MgRb2I4 (space group I4/mmm) / r2SCAN / volume of the unit cell 616.7 Å³ / number of atoms in the cell 14 / volume per atom 44.05 Å³
Zn2SeTe (space group P3m1) / LDA / cell volume V 96.32 Å³ / number of formula units Z 1
V6NbSb (space group Pmm2) / PBE / unit cell volume (8 atoms) 120.1 Å³
Be7Pd4Si (space group R-3m) / r2SCAN / volume of the conventional unit cell (hexagonal axes, 36 atoms) 373.0 Å³ / volume per atom 10.36 Å³
ordered Ge0.5Sn0.5S (space group P4mm) / LDA / volume of the conventional unit cell (4 atoms) 85.75 Å³
Ga2In2Mg3 (space group P-1) / r2SCAN / unit cell volume 151.5 Å³ / number of atoms in the cell 7
CuAg2Mo2 (space group I4mm) / EAM (force field) (remark: doubtful: it relaxed to a cell whose proportions differ from the given one's by over 8%) / cell volume V (10 atoms) 164.4 Å³
MnCdSi (space group P4/nmm) / HSE06 (remark: not the ground state) / volume of the conventional unit cell 111.7 Å³ / number of atoms in the cell 6